Q: What does DFT (PBE) give for InAl (space group R3̄m)?
A: The unit cell volume (hexagonal axes) is 133.7 Å³ and the number of atoms in the cell is 6.

Task: estimate the DFT (PBEsol) result for Ba₃SrZr₂Sn₂O₁₂ (space group I4mm).
Answer: unit cell volume 566.7 Å³ and number of formula units Z 2

Task: estimate the MACE-MPA-0 (machine-learned potential) result for SrNi₂In₂ (space group C2/m).
Answer: unit cell volume (10 atoms) 222.7 Å³

Task: estimate the PBE+D3(BJ) result for ZrP₅ (space group Cmcm).
Answer: unit cell volume (24 atoms) 389.0 Å³ and volume per atom 16.21 Å³